DFT results

[r²SCAN] monoclinic Ni3VS4 (C2/m): conventional cell volume (16 atoms) = 231.8 Å³
[PET-MAD-S 1.6 (machine-learned potential)] B2Al4NAs5 (P3m1): unit cell volume = 221.7 Å³, number of atoms in the cell = 12